DFT results

Q: What does MACE-MPA-0 (machine-learned potential) give for cubic perovskite potassium lead tribromide (space group No. 221)?
A: The unit-cell volume is 213.5 Å³ and the number of formula units Z is 1.

Task: estimate the HSE06 result for Ca2AuO2Cl (space group No. 166).
Answer: cell volume (hexagonal axes) 343.0 Å³ and number of formula units Z 3

Q: What does LDA give for NaAlAsH (space group No. 186)?
A: The unit-cell volume (Z = 2) is 142.3 Å³.

Task: estimate the LDA result for LaCuAl6 (space group P4/mmm).
Answer: conventional cell volume (Z = 1) 148.1 Å³

Task: estimate the r²SCAN result for NiInGe (space group No. 57).
Answer: conventional cell volume 205.8 Å³ and number of formula units Z 4

Task: estimate the rMS-RPBEl result for Mg3Y2Mn (space group No. 123) (remark: doubtful: it relaxed to a cell whose proportions differ from the given one's by over 8%).
Answer: conventional cell volume 150.9 Å³ and number of atoms in the cell 6

Q: What does HSE06 give for Pt2SeS (space group No. 77)?
A: The unit cell volume (16 atoms) is 293.7 Å³ and the volume per atom is 18.36 Å³.

Task: estimate the HSE06+D3 result for GaAlSe3 (space group No. 36).
Answer: unit-cell volume (20 atoms) 461.2 Å³